Na3PuV2S6 (C2/m) by HSE06 => theoretical bandgap 0.89 eV
triclinic AlCr₈In (P-1, triclinic) by HSE06 (remark: not the ground state; doubtful) => theoretical bandgap 0.00 eV